Simulation summary

Eu2Zn(BO3)2 (C2/m)
functional: r2SCAN shifted to the HSE06 gap
calculated excess of the optical onset over the energy gap: 0.28 eV
threshold energy for direct absorption of 10 per micrometer: 3.24 eV
optical absorption coefficient for vertical transitions at a wavelength of 589 nm: 0.00 per μm
theoretical maximum power conversion efficiency of a 0.5 μm thick solar cell from direct absorption: 8.4 %

rhombohedral germanium(II) telluride, shear strain of +2.25% between the [0001] and [1-100] directions
functional: PBEsol
strain energy Es: 1.639 meV atom⁻¹
tangential stress: 0.888 GPa